[DFT-r2SCAN] HoScReOs₃ (space group #160): bulk elastic modulus = 233 GPa
[r²SCAN+rVV10] PtSeS (space group #166): bulk elastic modulus = 47 GPa